Computed values

formula	theory	remark	result
film of Cu2SnTe3(010) on BaHfN2(001)	r²SCAN+rVV10	this method failed a lab check: work of separation	interface separation energy 0.78 J m-2
film of Ta6S(100) on Cu(100), coincidence cell 3	r²SCAN+rVV10	-	interface separation energy 3.24 J m-2; shortest interatomic distance across the interface 2.34 Å; work function of the film minus that of the substrate -0.662 eV
film of PbSe(100) on NaF(100), coincidence cell 2	r²SCAN+rVV10	-	interface separation energy 0.287 J m-2; shortest interatomic distance across the interface 3.02 Å; interfacial dipole 0.585 eV
Pna21 MgSiN2(100) on Pmc21 AlGaN2(010) [wurtzite (10-10)]	r²SCAN+rVV10	-	interface separation energy 4.15 J m-2; shortest interatomic distance across the interface 1.80 Å; interfacial dipole -0.73 eV
film of TiC(100) on Cu(111)	r²SCAN+rVV10	-	interface separation energy 2.46 J m-2; shortest interatomic distance across the interface 2.13 Å; work function of the film minus that of the substrate -0.34 eV
film of LiCl(100) on Mg2NF(001)	r²SCAN+rVV10	-	interface separation energy 0.550 J m-2; shortest interatomic distance across the interface 2.08 Å; interfacial dipole 1.70 eV
R-3m KNdTe2(0001) on Cmme Pb2OClF(111)	r²SCAN+rVV10	-	interface separation energy 0.716 J m-2; shortest interatomic distance across the interface 2.45 Å; interfacial dipole -2.02 eV
film of Zr(10-10) on monoclinic HfZrO4(001) [ferroelectric hafnia (100)]	r²SCAN+rVV10	this method failed a lab check: work of separation	interface separation energy 2.64 J m-2
film of HfN(100) on Cu3Ge(100)	r²SCAN+rVV10	-	interface separation energy 2.26 J m-2; shortest interatomic distance across the interface 2.81 Å; work function of the film minus that of the substrate -2.66 eV
film of SrIn2P2(0001) on LaOF(101)	r²SCAN+rVV10	-	interface separation energy 1.10 J m-2; shortest interatomic distance across the interface 2.08 Å; interfacial dipole 0.822 eV
film of Nb5Si3(100) on Cs2HgO2(001)	r²SCAN+rVV10	this method failed a lab check: work of separation	interface separation energy 2.22 J m-2
film of Ta2N(0001) on LuIr2(111)	r²SCAN+rVV10	-	interface separation energy 6.09 J m-2; shortest interatomic distance across the interface 2.61 Å; work function of the film minus that of the substrate -0.56 eV